Computed values

F<sub>5</sub>KSe [#62] | r²SCAN | calculated band gap 5.15 eV